## CsHgHfTe3 in P-1
r²SCAN+rVV10 results
mean Bader effective charge QB of Cs: 0.78 e
mean Bader effective charge QB of Hg: 0.02 e
mean Bader effective charge QB of Hf: 1.87 e
mean Bader effective charge QB of Te: -0.89 e

## BaIr2In2 in I4/mmm
DFT-r2SCAN results
mean Bader effective charge QB of Ba: 1.30 e
mean Bader effective charge QB of Ir: -1.13 e
mean Bader effective charge QB of In: 0.48 e

## GeVO4 in Cmmm
r²SCAN+U results
mean Bader effective charge QB of Ge: 2.57 e
mean Bader effective charge QB of V: 2.27 e
mean Bader effective charge QB of O: -1.21 e

## NiNpCl6 in P-31m
r²SCAN+U+rVV10 results
mean Bader effective charge QB of Ni: 1.13 e
mean Bader effective charge QB of Np: 2.29 e
mean Bader effective charge QB of Cl: -0.57 e

## Cs3CoBr5 in I4/mcm
r²SCAN+U+rVV10 results
mean Bader effective charge QB of Cs: 0.84 e
mean Bader effective charge QB of Co: 1.07 e
mean Bader effective charge QB of Br: -0.72 e

## Ta3Al5 in Cmmm
DFT-r2SCAN results
mean Bader effective charge QB of Ta: -0.58 e
mean Bader effective charge QB of Al: 0.35 e

## SrLa2Rh9 in R-3m
DFT-r2SCAN results
mean Bader effective charge QB of Sr: 1.36 e
mean Bader effective charge QB of La: 1.43 e
mean Bader effective charge QB of Rh: -0.47 e

## Bi3InTe6 in Cmc21
r²SCAN+rVV10 results
mean Bader effective charge QB of Bi: 0.84 e
mean Bader effective charge QB of In: 0.79 e
mean Bader effective charge QB of Te: -0.55 e